{"compound": "In₂Se₃", "space_group": "#160", "method": "r²SCAN", "magnetic moment [μB/formula unit]": 0.00}
{"compound": "GaAuTi", "space_group": "#194", "method": "r²SCAN", "magnetic moment [μB per formula unit]": 0.00}
{"compound": "SnSr₂C₃", "space_group": "#12", "method": "r2SCAN+rVV10", "total magnetic moment [μB per formula unit]": 0.00}
{"compound": "GaPt₃Si₅", "space_group": "#2", "method": "r²SCAN", "magnetic moment [μB per formula unit]": 0.00}
{"compound": "RhNiPt3", "space_group": "Cm", "method": "GGA-PBEsol", "remark": "another spin order may be lower", "net magnetic moment [μB/formula unit]": 0.99}
{"compound": "CoRh", "space_group": "#187", "method": "GGA-PBE", "net moment [μB per formula unit]": 2.50}
{"compound": "LiCoSiO4", "space_group": "C2", "method": "r2SCAN+U", "total spin moment [μB per formula unit]": 0.00}
{"compound": "CoO₂", "space_group": "#205", "method": "r²SCAN", "total magnetic moment [μB/formula unit]": 1.00}
{"compound": "Ag5RhCo6Al4", "space_group": "Fmm2", "method": "HSEsol", "remark": "another spin order may be lower", "total magnetic moment [μB/formula unit]": 10.07}
{"compound": "delafossite CuEuO₂", "method": "r²SCAN", "remark": "the magnetic order is undecided", "total spin moment per formula unit [μB]": 6.0}
{"compound": "Cu2NiPd4", "space_group": "C2/m", "method": "r²SCAN", "remark": "another spin order may be lower", "magnetic moment per formula unit [μB]": 1.65}
{"compound": "KGeTaO₅", "space_group": "#33", "method": "r²SCAN", "total spin moment per formula unit [μB]": 0.00}
{"compound": "Ti₂NbHfO₈", "space_group": "#3", "method": "GGA-PBEsol", "total magnetic moment per formula unit [μB]": 0.50}
{"compound": "Cs(H2S)(SeH)", "space_group": "P21/m", "method": "HSE06", "net moment [μB per formula unit]": 0.00}
{"compound": "CaMn4Al8", "space_group": "I4/mmm", "method": "GGA-PBE", "total spin moment [μB per formula unit]": 0.00}
{"compound": "Sc2Co2NiCuIn2", "space_group": "P-4m2", "method": "r²SCAN", "total spin moment [μB per formula unit]": 0.00}